Co6HfZrTiSi6 in Fmm2, No. 42
functional: HSE06
conventional cell volume (60 atoms): 769.5 Å³